Pt5TlAs (No. 123) by DFT (r2SCAN) → mean Bader effective charge QB of Pt -0.24 e, mean Bader effective charge QB of Tl 0.74 e, mean Bader effective charge QB of As 0.48 e
GaC3H7S2 (No. 2) by r2SCAN+rVV10 → mean Bader effective charge QB of Ga 1.26 e, mean Bader effective charge QB of C -0.21 e, mean Bader effective charge QB of H 0.05 e, mean Bader effective charge QB of S -0.51 e